Simulation summary

## rhombohedral Sn4Se3Te (space group R-3m)
PET-MAD-S 1.6 (machine-learned potential) results
unit-cell volume (hexagonal axes): 687.8 Å³
number of formula units Z: 3

## Sc3SeS3 (space group I4132)
DFT (r2SCAN) results
unit-cell volume (56 atoms): 1184 Å³

## orthorhombic Hf3Co2Ge3 (space group Cmcm)
SevenNet-0 (machine-learned potential) results
unit-cell volume (Z = 4): 514.5 Å³

## orthorhombic AlBN2 (space group Pmn21)
DFT-PBEsol results
unit-cell volume (8 atoms): 64.00 Å³

## tetragonal K2TeBr4I2 (space group I4/m)
PET-OMat-S (machine-learned potential) results
unit-cell volume: 723.9 Å³
number of formula units Z: 2
volume per atom: 40.21 Å³

## tetragonal BiOBr (space group P4/nmm)
MACE-MPA-0+D3(BJ) (machine-learned potential) results
unit-cell volume (Z = 2): 123.8 Å³

## Nd2Te3 (space group Pnma)
vdW-DF3-opt2 results
unit-cell volume (20 atoms): 640.8 Å³

## orthorhombic Cs2LiVS4 (space group Fddd)
MACE-MPA-0 (machine-learned potential) results
unit-cell volume (64 atoms): 2111 Å³

## TaW2SiGe (space group Pmc21)
DFT-PBEsol results
unit-cell volume: 303.8 Å³
number of formula units Z: 4

## hexagonal SnMgTe2 (space group P-6m2)
PBE+D3(BJ) results
unit-cell volume: 307.7 Å³
number of atoms in the cell: 8
volume per atom: 38.47 Å³

## tetragonal LiCd2P2 (space group I4/mmm)
DFT (r2SCAN) results
unit-cell volume: 210.4 Å³
number of atoms in the cell: 10
volume per atom: 21.04 Å³

## cubic TiAuZn2 (space group Fm-3m)
DFT (r2SCAN) results
unit-cell volume: 241.3 Å³
number of formula units Z: 4

## tetragonal In4GaAs2Sb3 (space group I-4m2)
DFT-PBEsol results
unit-cell volume: 614.3 Å³
number of formula units Z: 2

## hexagonal Sc3Pd2Al3Ga (space group P-6)
r²SCAN+SOC results
unit-cell volume: 159.1 Å³
number of atoms in the cell: 9
volume per atom: 17.68 Å³

## Hf2BiAs (space group R-3m)
DFT-PBEsol results
unit-cell volume (hexagonal axes): 265.7 Å³
number of formula units Z: 3

## monoclinic Na2CdGeSe4 (space group C2)
r²SCAN+rVV10 results
unit-cell volume: 414.2 Å³
number of formula units Z: 2

## monoclinic zinc metasilicate (ZnSiO3) (space group C2/m)
DFT-PBEsol results
unit-cell volume: 189.2 Å³
number of atoms in the cell: 20
volume per atom: 9.461 Å³

## orthorhombic TiSnO4 (space group Cmmm)
DFT-PBEsol results
unit-cell volume: 135.5 Å³
number of atoms in the cell: 12

## rhombohedral InCrSe2 (space group R-3m)
DFT (r2SCAN) results
unit-cell volume (hexagonal axes): 284.3 Å³
number of atoms in the cell: 12

## monoclinic ZrTeS4 (space group P2/m)
rVV10 results
unit-cell volume: 145.6 Å³
number of formula units Z: 1

## hexagonal MgAl2P2S (space group P63mc)
hybrid DFT (HSE06) results
unit-cell volume: 254.6 Å³
number of atoms in the cell: 12

## Pd5PbSb (space group P4/mmm)
DFT (r2SCAN) results
unit-cell volume: 125.3 Å³
number of formula units Z: 1

## orthorhombic La2YSe3 (space group Immm)
PET-OMAD-S (machine-learned potential) results
unit-cell volume: 308.7 Å³
number of atoms in the cell: 12
volume per atom: 25.73 Å³

## LiCoGa2 (space group Fm-3m)
DFT (r2SCAN) results
unit-cell volume (16 atoms): 195.8 Å³